monoclinic Cu2 Ni1 O2 (C2/c, #15); r2SCAN+U (remark: not an altermagnet); transport spin polarization for the optimal current direction: 0.00 %; maximum altermagnetic splitting ΔE_max: 0.00 eV; average altermagnetic (AM) splitting of opposite-spin bands: 0.000 eV
GdHoAg2O4 (P-3m1); r2SCAN (remark: 4f levels left out); ΔE_hull: 7 meV per atom; density: 7.48 g cm⁻³; net magnetic moment excluding Ho 4f moments: 0.00 μB per formula unit
cubic Rh3 Sb1 (Pm3̄m, #221); r2SCAN; n(Rh 4d) per atom summed over filled states: 8.3; normalized first moment of the occupied Rh 4d projected density of states about EF: -2.53 eV; n(Sb 5s) per atom summed over filled states: 1.6; normalized first moment of the occupied Sb 5s projected density of states about EF: -10.05 eV; n(Sb 5p) per atom summed over filled states: 3.0; normalized first moment of the occupied Sb 5p projected density of states about EF: -5.03 eV
hexagonal As12 Ho5 Ni16 Zr3 (P6̄2m, #189); r2SCAN; DOS at the Fermi level: 0.49 per eV per atom
rhombohedral Ca4 O6 Pt1 (R3̄c, #167); r2SCAN; elastic shear modulus: 56 GPa; elastic modulus (E): 145 GPa
orthorhombic CaZrO₃ (calcium zirconate) (Amm2, #38); r2SCAN; lowest zone-centre optic mode frequency (negative when imaginary): -90.00 cm^-1; strong optical absorption onset E_onset at 10 μm⁻¹: 5.192 eV; R at 589 nm: 11.99 %; 589 nm refractive index: 2.059; extinction coefficient k at 589 nm: 0.000; 193 nm refractive index: 2.791; vs experiment: CaZrO3 (orthorhombic perovskite, Pnma): refractive index = 2.05 (at 589 nm, least principal value)
monoclinic FeO (iron(II) oxide) (C2/m, #12); HSE06; calculated smallest direct band-gap energy Eg,dir: 2.62 eV
triclinic C₁₉H₁₁NO₂RuS (P1̄, #2); r2SCAN+rVV10; mean Bader effective charge QB of N: -1.29 e; mean Bader effective charge QB of H: 0.06 e; mean Bader effective charge QB of Ru: 1.01 e; mean Bader effective charge QB of C: 0.12 e; mean Bader effective charge QB of O: -1.21 e; mean Bader effective charge QB of S: -0.23 e
Sc2InGaN4 (R-3m); HSE12; calculated bandgap: 3.27 eV
tetragonal B2 Ru5 Sn1 Y2 (P4/mbm, #127); r2SCAN; mean Bader atomic volume of yttrium: 13.1 Å3; mean Bader atomic volume of ruthenium: 17.3 Å3; mean Bader atomic volume of tin: 17.3 Å3; mean Bader atomic volume of boron: 8.3 Å3
rhombohedral Cd1 Pb2 Sn1 Te4 (R3m, #160), [0001] axis strained uniaxially by +1%; HISS; volume per atom: 32.7 Å3/atom
Co(0001)/Mg₂SiO₄(100) (olivine structure) interface; r2SCAN+rVV10 with HSE06 band edges; Ec − EF at the interface: 3.63 eV
tetragonal Br2 In2 O5 Sr3 (I4/mmm, #139); r2SCAN+rVV10; mean Bader effective charge QB of Sr: 1.61 e; mean Bader effective charge QB of In: 1.91 e; mean Bader effective charge QB of O: -1.41 e; mean Bader effective charge QB of Br: -0.78 e
trigonal Cd2 Mg1 O3 (P3̄m1, #164), temperature: 300, bands: hse06, carriers: holes, doping: 19; AMSET (r2SCAN's bands fitted to HSE06's, with spin-orbit coupling); AMSET-predicted Seebeck coefficient α at nh = 10¹⁹ cm⁻³ and T = 300 K: 524 μV K⁻¹; peak thermoelectric power factor (PF) for holes calculated with AMSET at 300 K: 164.8 μW/(cm K²); maximum p-type power factor along the best axis at 300 K from AMSET: 232.6 μW/(cm K²); AMSET peak σS² along the most favorable axis divided by σS² along the least favorable axis at equal p-type doping and 300 K: 1.8; figure of merit zT at 300 K and optimal hole doping, using an assumed value of κl: 1.89
La2Au3Ge5 (Ibam); r2SCAN; n(La 5d) per atom summed over filled states: 2.1; normalized first moment of the occupied La 5d projected density of states about EF: -3.15 eV; n(La 4f) per atom summed over filled states: 0.2; normalized first moment of the occupied La 4f projected density of states about EF: -1.78 eV; n(Au 5d) per atom summed over filled states: 9.5; normalized first moment of the occupied Au 5d projected density of states about EF: -5.65 eV
monoclinic F1 La1 O3 Se1 (P2₁/m, #11); r2SCAN; effective mass of electrons: 2.65 m_e